FeSi-type RuSi [P213], +1.5% uniaxial strain along [001] / r²SCAN / lowest optical phonon frequency at Γ (imaginary shown as negative): 165.1 1/cm
AgSc(SO4)2 [C2/m], (110) surface, ending in O over S and O / r²SCAN / surface energy σ: 0.67 J/m²
Ag₇Pb₃ [C2/m] / GGA-PBEsol / bulk modulus: 80 GPa
Fm-3m Cu(110) on F-43m CuI(110) / r2SCAN+rVV10 with HSE06 band edges (remark: this method failed a lab check: a barrier's change between two metals on one substrate) / barrier height ΦBn: 1.42 eV / barrier height ΦBp: 1.14 eV
RuAuP [F4̄3m] / WC / average DOS within approximately ±0.2 eV of the Fermi level: 0.580 states/eV per atom / mean carrier speed at the Fermi energy: 4.486 10⁵ m/s
titanium dioxide (TiO₂) [I4₁/amd], diffusion of interstitial Ru, anatase, charge state +4, unpaired electrons: 2 / r²SCAN / migration energy (Em) for three-dimensional transport: 1.43 eV
Hf₃Zr₂Si₄ [P4₁2₁2] / r²SCAN / calculated density: 8.53 g cm⁻³ / decomposition energy (negative if stable): -14 meV/atom / E_coh: 6.38 eV atom⁻¹ / total density of states (TDOS) at EF: 0.53 per eV per atom
TiMo5Si2 [P-4m2], (001) surface, ending in half a plane of Ti over Mo2Si / r²SCAN / surface energy σ: 2.76 J/m²